Computed values

At the r2SCAN level, Rb2Pt(H2O2)(CN)4 (C2/c) shows a quadrupole coupling size (O) of 17.3 MHz, a highest NQR line (O) of 4.78 MHz, a field gradient Vzz (H) of 3.08 ×10²¹ V/m², a field gradient's asymmetry (H) of 0.23, a quadrupole coupling size (H) of 0.213 MHz and a highest NQR line (H) of 0.172 MHz.

At the r2SCAN level, NiPd2Cu6 (C2/m, no. 12) shows a quadrupole coupling size (Pd) of 31.9 MHz and a highest NQR line (Pd) of 8.67 MHz.

According to r2SCAN, BaSrZnN2 (I4mm, no. 107) has a quadrupole coupling size (Sr) of 46.2 MHz, a highest NQR line (Sr) of 7.71 MHz, a field gradient Vzz (Zn) of -20.6 ×10²¹ V/m², a field gradient's asymmetry (Zn) of 0.00, a quadrupole coupling size (Zn) of 60.7 MHz and a highest NQR line (Zn) of 18.2 MHz.

According to r2SCAN, NdCuOTe (P4/nmm, no. 129) has a quadrupole coupling size (O) of 0.251 MHz, a highest NQR line (O) of 0.075 MHz, a field gradient Vzz (Te) of 5.09 ×10²¹ V/m² and a field gradient's asymmetry (Te) of 0.00.

At the r2SCAN level, BaMg2Rh (Cmcm, no. 63) shows a quadrupole coupling size (Mg) of 8.11 MHz, a highest NQR line (Mg) of 2.40 MHz, a field gradient Vzz (Rh) of 3.90 ×10²¹ V/m² and a field gradient's asymmetry (Rh) of 0.49.

At the r2SCAN level, SrPd2ZnGa (I-4m2, no. 119) shows a quadrupole coupling size (Pd) of 69.6 MHz, a highest NQR line (Pd) of 19.8 MHz, a field gradient Vzz (Zn) of 2.23 ×10²¹ V/m², a field gradient's asymmetry (Zn) of 0.00, a quadrupole coupling size (Zn) of 6.57 MHz and a highest NQR line (Zn) of 1.97 MHz.

According to r²SCAN+U+rVV10, Cs4CuSb2Cl12 (C2/m) has a quadrupole coupling size (Sb) of 97.6 MHz and a highest NQR line (Sb) of 28.4 MHz.

At the r2SCAN level, Y4NiAl (P21/m) shows a quadrupole coupling size (Al) of 3.48 MHz and a highest NQR line (Al) of 0.961 MHz.

According to r²SCAN+rVV10, La2YScO (P4/mmm, no. 123) has a quadrupole coupling size (O) of 1.45 MHz and a highest NQR line (O) of 0.434 MHz.

According to r2SCAN, SrBiPaO2 (I4mm, no. 107) has a quadrupole coupling size (Bi) of 195 MHz, a highest NQR line (Bi) of 32.5 MHz, a field gradient Vzz (O) of -1.96 ×10²¹ V/m², a field gradient's asymmetry (O) of 0.15, a quadrupole coupling size (O) of 1.21 MHz and a highest NQR line (O) of 0.362 MHz.

At the r2SCAN level, CsMnIO6 (P312, no. 149) shows a quadrupole coupling size (Mn) of 11.2 MHz, a highest NQR line (Mn) of 3.36 MHz, a field gradient Vzz (I) of 2.95 ×10²¹ V/m², a field gradient's asymmetry (I) of 0.05, a quadrupole coupling size (I) of 49.1 MHz and a highest NQR line (I) of 14.7 MHz.

According to r2SCAN, ZrNb2Si2 (P4/mbm, no. 127) has a quadrupole coupling size (Nb) of 14.1 MHz, a highest NQR line (Nb) of 2.27 MHz, a field gradient Vzz (Si) of -1.62 ×10²¹ V/m² and a field gradient's asymmetry (Si) of 0.64.

At the r2SCAN level, Ca2NiPt3Ge4 (P-4m2, no. 115) shows a quadrupole coupling size (Ni) of 3.23 MHz and a highest NQR line (Ni) of 1.61 MHz.

At the r²SCAN+rVV10 level, Co(BrO4)2·6H2O (P-3m1, no. 164) shows a quadrupole coupling size (H) of 0.271 MHz, a highest NQR line (H) of 0.211 MHz, a field gradient Vzz (Br) of -0.64 ×10²¹ V/m², a field gradient's asymmetry (Br) of 0.00, a quadrupole coupling size (Br) of 4.79 MHz and a highest NQR line (Br) of 2.40 MHz.

At the r2SCAN level, SrLaScO4 (Cmc21) shows a quadrupole coupling size (La) of 72.8 MHz, a highest NQR line (La) of 15.4 MHz, a field gradient Vzz (Sc) of 3.80 ×10²¹ V/m², a field gradient's asymmetry (Sc) of 0.48, a quadrupole coupling size (Sc) of 20.2 MHz and a highest NQR line (Sc) of 4.23 MHz.

According to r2SCAN, ScVO4 (C2/m, no. 12) has a quadrupole coupling size (V) of 5.12 MHz and a highest NQR line (V) of 1.05 MHz.